Calculated properties

* cubic Sr2OsH6 (strontium osmium hydride) in Fm-3m, no. 225: AFQMC on cohesion (with the RPA's size correction) cohesive energy from auxiliary-field quantum Monte Carlo 3.57 eV atom⁻¹, proportion of the cohesion energy arising from correlation effects 34 %
* cubic CsK2As (cesium potassium arsenide) in Fm-3m, no. 225: AFQMC on cohesion (with the RPA's size correction) cohesive energy from auxiliary-field quantum Monte Carlo 1.75 eV atom⁻¹, proportion of the cohesion energy arising from correlation effects 64 %